First-principles data

Formula; Space group; Case; Method; Remark; Result
SrCu2Si2; I4/mmm, tetragonal; -; rSCAN; -; N(E) within ~0.2 eV of EF 0.308 states/eV per atom
Ru5Ga; Cmmm; -; DFT (PBEsol); -; "N(E) within ~0.2 eV of EF 1.218 states/eV per atom; Hill shear modulus 105.5 GPa; VRH Young's modulus 280.9 GPa; ν_VRH 0.332; longitudinal sound velocity vl (polycrystalline) 5.978 km s⁻¹; isotropic aggregate VS 2.999 km s⁻¹"
Zr2TiFe3; R-3m; -; DFT (r2SCAN); doubtful; "N(E) within ~0.2 eV of EF 0.670 states/eV per atom; spin polarisation of the electronic states near the Fermi level 26.92 %; largest atomic spin magnetic moment 2.387 μB"
Rh2NiAl3; P4/mmm, tetragonal; (101) surface, 11.2 Å thick layer; OFR2; -; N(E) within ~0.2 eV of EF 0.548 states/eV per atom